Crystal & Symmetry & Theory & Bulk modulus [GPa] \\
\hline
Al₄Ni₁₄Co₂₆LaLiB₁₂ & R3m, no. 160 & DFT (r2SCAN) & 214 \\